| Crystal | Symmetry | Theory | Formation energy [eV/atom] |
|---|---|---|---|
| YPd<sub>3</sub>Al<sub>2</sub> | P6/mmm | BEEF-vdW | -0.8 |